orthorhombic BaBi₂MgSr (space group Cmc2₁), absolute temperature 600 K by r2SCAN+rVV10 => 50% thermal conductivity accumulation frequency at 100 nm grain size 37 cm⁻¹, 90% thermal conductivity accumulation frequency at 100 nm grain size 78 cm⁻¹
Ag2FeGeS4 (space group I-4) by r2SCAN meta-GGA => electric field gradient Vzz at Fe 13.5 ×10²¹ V/m², EFG asymmetry parameter η at the Fe site 0.01, electric field gradient Vzz at Ge -0.44 ×10²¹ V/m², EFG asymmetry parameter η at the Ge site 0.08, magnitude of the Ge quadrupole coupling constant 2.07 MHz, highest-frequency Ge NQR line 0.344 MHz
BaAg₂(011) [Imma]/NiPS₃(001) [C2/m] interface by r2SCAN+rVV10 => d_min (film–substrate) 3.14 Å, interface dipole potential -2.47 eV
orthorhombic CuP₂ (space group Pna2₁) by r2SCAN meta-GGA => average interband ε₂ between 800 and 2500 nm 22
monoclinic AgCrF₆Sr (space group P2₁/c) by r2SCAN+U => effective density of states at the valence band edge at 300 K 4.3e+20 per cm³, energy separation to the next valence band of the same spin 0.00 eV, energy separation between the spin-up and spin-down valence-band maxima 0.21 eV
monoclinic ORb₂S₂Zn₂ (space group C2/m) by r2SCAN meta-GGA => effective mass of electrons along the crystallographic b axis 0.26 m0, electron effective mass at 5° from the a axis 0.30 m0, electron mass 5° off the ab-plane normal 0.33 m0
orthorhombic Al₂Ga₇Y₃ (space group Cmmm) by r2SCAN meta-GGA => mean Bader basin volume V_Bader of Y 16.6 Å3, mean Bader basin volume V_Bader of Ga 23.1 Å3, mean Bader basin volume V_Bader of Al 12.0 Å3
monoclinic HfO₈TiZr₂ (space group Pm), ε_biax = +2% in the (001) plane by DFT (PBEsol) => mean atomic volume 19.9 Å³ per atom